First-principles data

1. V3PtS3Se5 (space group P3m1), on the lattice of Sn3PtS3Se5: PBEsol+DMFT electronic specific heat coefficient C_el/T 191.8 mJ/(mol K²)
2. tetragonal TiMnPt2 (space group P4/mmm): r²SCAN energy above hull (E_hull) 18 meV atom⁻¹, cohesive energy 5.68 eV per atom, DOS at E_F 0.74 per eV per atom, Sommerfeld constant without mass enhancement 7.00 mJ/(mol K²), theoretical density 13.82 g/cm3, formation energy per atom including spin-orbit coupling -0.851 eV per atom
3. trigonal Y3C2 (space group P-3m1): r²SCAN+rVV10, harmonic, at constant volume harmonic heat capacity C_V at 298 K (r2SCAN) 107.0 J/(mol K)
4. tetragonal SrCu6As4 (space group I4/mmm): r²SCAN energy above hull (E_hull) 21 meV atom⁻¹, cohesive energy 3.59 eV per atom, DOS at E_F 0.32 per eV per atom, Sommerfeld constant without mass enhancement 8.1 mJ/(mol K²), theoretical density 6.94 g/cm3
5. monoclinic Sc6S5 (space group C2/m): r²SCAN energy above hull (E_hull) 4 meV atom⁻¹, cohesive energy 5.47 eV per atom, DOS at E_F 0.44 per eV per atom, Sommerfeld constant without mass enhancement 11.3 mJ/(mol K²), theoretical density 3.48 g/cm3
6. tetragonal RhPt (space group P4/mmm): r²SCAN energy above hull (E_hull) 10 meV atom⁻¹, cohesive energy 5.58 eV per atom, DOS at E_F 1.69 per eV per atom, Sommerfeld constant without mass enhancement 7.96 mJ/(mol K²), theoretical density 17.07 g/cm3, formation energy per atom including spin-orbit coupling -0.033 eV per atom
7. HfCo4Ge6 (space group I-42m): PBEsol+DMFT electronic specific heat coefficient C_el/T 16.42 mJ/(mol K²)
8. tetragonal LaPtPdGa2 (space group P4/nmm): PBEsol+DMFT electronic specific heat coefficient C_el/T 7.935 mJ/(mol K²)
9. hexagonal CaPd6Al4 (space group P-6m2): r²SCAN energy above hull (E_hull) 15 meV atom⁻¹, cohesive energy 4.60 eV per atom, DOS at E_F 0.29 per eV per atom, Sommerfeld constant without mass enhancement 7.5 mJ/(mol K²), theoretical density 7.34 g/cm3
10. tetragonal CuNi2AlTe4 (space group I-4): PBEsol+DMFT electronic specific heat coefficient C_el/T 20.568 mJ/(mol K²)
11. monoclinic Ca8NiCu2 (space group C2/m): r²SCAN+rVV10 energy above hull (E_hull) 94 meV atom⁻¹, cohesive energy 2.76 eV per atom, DOS at E_F 0.74 per eV per atom, Sommerfeld constant without mass enhancement 19.1 mJ/(mol K²), theoretical density 2.30 g/cm3
12. L12 NbAl3: PBEsol+DMFT electronic specific heat coefficient C_el/T 5.580 mJ/(mol K²)